First-principles data

[DFT-PBE] Mo2Ta [I4/mmm, No. 139]: heat of formation = -0.17 eV per atom
[DFT-r2SCAN] Pd2HgLi2O4 [C2/m, No. 12]: heat of formation = -1.02 eV per atom
[r²SCAN+U] ZrMn3F6 [R-3m, No. 166]: heat of formation = -2.49 eV per atom
[PET-OMat-S (machine-learned potential)] NiRu [P-3m1, No. 164]: heat of formation = 0.11 eV per atom
[DFT-PBEsol] NaLiLa2Ti4O12 [I4/mmm]: heat of formation = -3.11 eV per atom
[DFT-r2SCAN] IrMoTi6 [Pm-3, No. 200]: heat of formation = -0.24 eV per atom
[DFT-r2SCAN] LiCs2H3 [P4/mmm, No. 123]: heat of formation = -0.23 eV per atom
[r²SCAN+rVV10] Ga4PtGe3Te6 [P-3m1, No. 164]: heat of formation = -0.32 eV per atom
[r²SCAN+rVV10] Th4Sb3 [I-43d, No. 220]: heat of formation = -0.89 eV per atom
[DFT-r2SCAN] Pt2ThLu [C2/m, No. 12]: heat of formation = -1.35 eV per atom
[r²SCAN+rVV10] Li4ZnO3 [Pmn21]: heat of formation = -1.92 eV per atom
[r²SCAN+U] FeCaF6 [C2/c, No. 15]: heat of formation = -2.90 eV per atom
[r²SCAN+rVV10] SnBrCl [P2_1/c, No. 14]: heat of formation = -1.03 eV per atom
[DFT-r2SCAN] ordered Ga0.5Al0.5N [P3m1, No. 156]: heat of formation = -1.13 eV per atom
[DFT-r2SCAN] Pd3Cs2S4 [Fmmm, No. 69]: heat of formation = -0.90 eV per atom
[DFT-r2SCAN] Ga2Ir3La [P6/mmm, No. 191]: heat of formation = -0.72 eV per atom